Computed values

rhombohedral LiNbO3 (space group R3c) was studied in DFT (r2SCAN), where its self-trapping energy of the hole polaron equals 0.73 eV and its ε_STH − ε_VBM equals 2.09 eV.